{"compound": "In₂AlSb₃", "space_group": "#119", "system": "hole carriers", "method": "HSE06 + spin-orbit coupling", "maximum power factor divided by relaxation time at 300 K [×10¹⁰ W/(m K² s)]": 4.6, "maximum power factor divided by relaxation time at 600 K [×10¹⁰ W/(m K² s)]": 14, "maximum power factor divided by relaxation time at 900 K [×10¹⁰ W/(m K² s)]": 28}